First-principles data

r²SCAN shifted to the HSE06 gap predicts that NaAuUS3 (No. 63) has a calculated onset above band gap of 0.12 eV, an onset of direct absorption at 10 per μm of 2.69 eV, a direct absorption at 589 nm of 0.00 per μm and an efficiency of an ideal solar cell 0.5 μm thick by direct absorption of 11.1 %.